Computed values

* ZrBi3K3S8 (space group R-3m): r2SCAN with spin–orbit coupling VB spin splitting 0.00 meV, VB spin-splitting coefficient α 0.00 eV Å, conduction band spin-splitting energy 0.00 meV, spin-splitting parameter α of the conduction band 0.00 eV Å
* HgBrCl (space group P21/m): r2SCAN with spin–orbit coupling VB spin splitting 0.00 meV, VB spin-splitting coefficient α 0.00 eV Å, conduction band spin-splitting energy 0.00 meV, spin-splitting parameter α of the conduction band 0.00 eV Å
* Cs6HCl2F3 (space group C2/m): r2SCAN with spin–orbit coupling VB spin splitting 0.00 meV, VB spin-splitting coefficient α 0.00 eV Å, conduction band spin-splitting energy 0.00 meV, spin-splitting parameter α of the conduction band 0.00 eV Å
* C16H18O6 (space group P-1): r2SCAN with spin–orbit coupling VB spin splitting 0.00 meV, VB spin-splitting coefficient α 0.00 eV Å, conduction band spin-splitting energy 0.00 meV, spin-splitting parameter α of the conduction band 0.00 eV Å
* BaAs (space group Immm): r2SCAN with spin–orbit coupling VB spin splitting 0.00 meV, VB spin-splitting coefficient α 0.00 eV Å, conduction band spin-splitting energy 0.00 meV, spin-splitting parameter α of the conduction band 0.00 eV Å
* MgFrI3 (space group P63/mmc): r2SCAN with spin–orbit coupling VB spin splitting 0.00 meV, VB spin-splitting coefficient α 0.00 eV Å, conduction band spin-splitting energy 0.00 meV, spin-splitting parameter α of the conduction band 0.00 eV Å
* Au2AgFrS2 (space group C2/m): r2SCAN with spin–orbit coupling VB spin splitting 0.00 meV, VB spin-splitting coefficient α 0.00 eV Å, conduction band spin-splitting energy 0.00 meV, spin-splitting parameter α of the conduction band 0.00 eV Å
* Nb2Ba2O7 (space group Cmc21): r2SCAN with spin–orbit coupling VB spin splitting 1 meV, conduction band spin-splitting energy 0.00 meV, spin-splitting parameter α of the conduction band 0.06 eV Å
* MgSr2SbAs (space group Cmc21): r2SCAN with spin–orbit coupling VB spin splitting 21 meV, VB spin-splitting coefficient α 0.55 eV Å, conduction band spin-splitting energy 0.00 meV, spin-splitting parameter α of the conduction band 0.09 eV Å
* CsRbAg2HfSe4 (space group P2): r2SCAN with spin–orbit coupling VB spin splitting 15 meV, VB spin-splitting coefficient α 0.08 eV Å, conduction band spin-splitting energy 0.00 meV
* CuSrKH4 (space group P21/m): r2SCAN with spin–orbit coupling VB spin splitting 0.00 meV, VB spin-splitting coefficient α 0.00 eV Å, conduction band spin-splitting energy 0.00 meV, spin-splitting parameter α of the conduction band 0.00 eV Å
* AlInMg2F8 (space group C2/m): r2SCAN with spin–orbit coupling VB spin splitting 0.00 meV, VB spin-splitting coefficient α 0.00 eV Å, conduction band spin-splitting energy 0.00 meV, spin-splitting parameter α of the conduction band 0.00 eV Å